First-principles data

formula & space group & method & result \\
\hline
Ca2Mn2O5 & Ima2 & HSE06 & sizes of the largest moments within atomic spheres (Mn) 3.66 μB \\
V$_4$MgO$_{10}$ & Amm2 & HSE06 & sizes of the largest moments within atomic spheres (V) 0.70 μB \\
FeZnGe$_2$O$_6$ & P2$_1$/c & HSE06 & sizes of the largest moments within atomic spheres (Fe) 3.46 μB \\
Co$_2$CuF$_6$ & P4$_2$/mnm & HSE06 & sizes of the largest moments within atomic spheres (Co) 2.63 μB; sizes of the largest moments within atomic spheres (Cu) 0.83 μB \\